Computed values

r²SCAN run on (100) Hf₄CuP surface (space group P4/mcc), half a plane of Cu termination above Hf finished: surface formation energy = 2.21 J m-2
r2SCAN+rVV10 run on SnGe₂Se₃ (space group P3m1) finished: stiffness coefficient c11 = 97.9 GPa, stiffness coefficient c12 = 24.5 GPa, stiffness coefficient c13 = 26.7 GPa, stiffness coefficient c33 = 34.9 GPa, stiffness coefficient c44 = 32.8 GPa, stiffness coefficient c14 = 22.5 GPa